Computed values

interface between Ti$_3$Sb and H-terminated diamond(001)
functional: DFT (r2SCAN)
interfacial energy per unit area (γ$_{int}$): 0.69 J m⁻²

interface between TiOs and 6H-SiC(0001)
functional: DFT (r2SCAN)
interfacial energy per unit area (γ$_{int}$): 2.31 J m⁻²

interface between ScNi and 4H-SiC(000$\bar{1}$)
functional: DFT (r2SCAN)
interfacial energy per unit area (γ$_{int}$): 0.84 J m⁻²

interface between ZrRu and Cd$_2$SeTe(110)
functional: DFT (r2SCAN)
interfacial energy per unit area (γ$_{int}$): 0.60 J m⁻²

interface between Nb$_4$N$_5$ and O-terminated diamond(001)
functional: DFT (r2SCAN)
interfacial energy per unit area (γ$_{int}$): -3.43 J m⁻²

interface between ErS and β-Ga$_2$O$_3$(001)
functional: DFT (r2SCAN)
interfacial energy per unit area (γ$_{int}$): -2.80 J m⁻²

interface between Ni$_2$Si and Si(001), with Li segregation
functional: DFT (r2SCAN)
interfacial energy per unit area (γ$_{int}$): 0.85 J m⁻²

Zn on SiGe(110)
functional: DFT (r2SCAN)
interfacial energy per unit area (γ$_{int}$): 0.839 J m⁻²

interface between Ni$_3$Ge and Si(110)
functional: DFT (r2SCAN)
interfacial energy per unit area (γ$_{int}$): 0.32 J m⁻²

interface between WIr$_3$ and 6H-SiC(000$\bar{1}$)
functional: DFT (r2SCAN)
interfacial energy per unit area (γ$_{int}$): 1.26 J m⁻²

interface between WIr$_3$ and AlN(0001)
functional: DFT (r2SCAN)
interfacial energy per unit area (γ$_{int}$): 2.66 J m⁻²

NbGa3 on Si(110)
functional: DFT (r2SCAN)
interfacial energy per unit area (γ$_{int}$): 1.10 J m⁻²

interface between IrSn and ZnO(0001)
functional: DFT (r2SCAN)
interfacial energy per unit area (γ$_{int}$): 0.79 J m⁻²

interface between YSn$_3$ and SiGe(110)
functional: DFT (r2SCAN)
interfacial energy per unit area (γ$_{int}$): 0.34 J m⁻²

interface between Ta$_3$B$_4$ and SiGe(110)
functional: DFT (r2SCAN)
interfacial energy per unit area (γ$_{int}$): 1.46 J m⁻²

TaSi2 on Si(001), with segregated Sr
functional: DFT (r2SCAN)
interfacial energy per unit area (γ$_{int}$): 1.41 J m⁻²

interface between Ta$_2$AlC and SiGe(001)
functional: DFT (r2SCAN)
interfacial energy per unit area (γ$_{int}$): 0.78 J m⁻²

interface between Ti$_5$Si$_3$ and ZnS(001)
functional: DFT (r2SCAN)
interfacial energy per unit area (γ$_{int}$): 0.28 J m⁻²

ErPt3 on BAs(001)
functional: DFT (r2SCAN)
interfacial energy per unit area (γ$_{int}$): 0.43 J m⁻²

interface between VIr$_3$ and BeTe(001)
functional: DFT (r2SCAN)
interfacial energy per unit area (γ$_{int}$): 1.45 J m⁻²

interface between Al and BeTe(001)
functional: DFT (r2SCAN)
interfacial energy per unit area (γ$_{int}$): 0.698 J m⁻²

interface between NiGe and β-Ga$_2$O$_3$(100)
functional: DFT (r2SCAN)
interfacial energy per unit area (γ$_{int}$): 1.96 J m⁻²

interface between Gd and InGaP$_2$(110)
functional: DFT (r2SCAN)
interfacial energy per unit area (γ$_{int}$): -3.40 J m⁻²

interface between CaAu$_5$ and β-Ga$_2$O$_3$(100)
functional: DFT (r2SCAN)
interfacial energy per unit area (γ$_{int}$): -1.21 J m⁻²